Zr$_6$CoPd (I4/mmm) was studied in r²SCAN, where its unscreened free-electron (Drude) plasma energy equals 3.51 eV, its minimum unscreened plasma energy over polarizations equals 3.17 eV, its lowest plasmon energy equals 15.87 eV, its localized surface plasmon resonance quality factor −ε$_1$/ε$_2$ at 633 nm equals 0.36, its α$_s$ (opaque sample) equals 36 % and its T$_{lum}$ (film thickness 10 nm) equals 22 %.